Simulation summary

[DFT-r2SCAN] Hf2Pd9Cu (space group P4/mmm): E_hull = 16 meV/atom, cohesive energy = 5.08 eV per atom, D(EF) = 0.50 per eV per atom, bare linear specific-heat coefficient γb = 14.0 mJ/(mol K²), crystallographic density Dx = 12.46 g/cm3, ΔEf with SOC = -0.620 eV per atom
[DFT-r2SCAN] HfCrP (space group Pnma, no. 62): E_hull = 11 meV/atom, cohesive energy = 5.36 eV per atom, D(EF) = 0.25 per eV per atom, bare linear specific-heat coefficient γb = 1.80 mJ/(mol K²), crystallographic density Dx = 9.75 g/cm3, ΔEf with SOC = -0.947 eV per atom